Simulation summary

r²SCAN predicts that α-NiS (external pressure of 5 GPa) has a ρ(300 K) of 37.1 micro-ohm cm.
GGA-PBEsol predicts that HfZrCN (P4/mmm) has a ρ(300 K) of 12.5 micro-ohm cm.
GGA-PBEsol predicts that AgAu2In (P3m1) has a ρ(300 K) of 9.2 micro-ohm cm.
As measured, unstrained B2Nb (P6/mmm) has a resistivity of 12 μΩ cm (293 K). GGA-PBEsol gives hexagonal B2Nb ([11-20] axis strained uniaxially by -1%) a ρ(300 K) of 8.4 micro-ohm cm.
GGA-PBEsol predicts that NbPtRuTi (P4mm) has a ρ(300 K) of 29.5 micro-ohm cm.
Experimentally, Li (bcc, Im-3m) has a resistivity of 9.3 μΩ cm (295 K). GGA-PBEsol gives face-centered cubic Li a ρ(300 K) of 9.8 micro-ohm cm.
As measured, unstrained BNb (CrB type, Cmcm) has a resistivity of 64.5 μΩ cm (298 K). GGA-PBEsol gives CrB-type BNb (Cmcm) (uniaxial [010] strain of +1%, laterally clamped) a ρ(300 K) of 9.4 micro-ohm cm.
r²SCAN gives CdLi (Fd-3m) (fixed LiAl cell) a ρ(300 K) of 5.8 micro-ohm cm.
r²SCAN predicts that B2 OsSi has a ρ(300 K) of 4.5 micro-ohm cm.
GGA-PBEsol gives CaRhHgH (P-6m2) a ρ(300 K) of 11.9 micro-ohm cm.
r²SCAN predicts that AlCa2Pd2 (Immm) has a ρ(300 K) of 13.0 micro-ohm cm.
GGA-PBEsol predicts that YNi2Si2 (I4/mmm) has a ρ(300 K) of 16.3 micro-ohm cm.